Computed values

Q: What does DFT (r2SCAN) give for La3NiSn [#194]?
A: The unscreened Drude plasma energy is 2.84 eV, the smallest principal Drude plasma energy ħω_p is 2.22 eV, the lowest plasmon excitation energy is 11.31 eV, the plasmonic quality factor −ε1/ε2 at 633 nm is 0.12, the solar absorptivity of the opaque material is 43 % and the luminous transmittance T_lum for a 10 nm thin film is 25 %.

Q: What does DFT (r2SCAN) give for ZrNbAs [Pmmn]?
A: The unscreened Drude plasma energy is 3.82 eV, the smallest principal Drude plasma energy ħω_p is 3.26 eV, the lowest plasmon excitation energy is 19.53 eV, the solar absorptivity of the opaque material is 42 %, the luminous transmittance T_lum for a 10 nm thin film is 20 % and the width of the hyperbolic frequency range is 0.00 eV.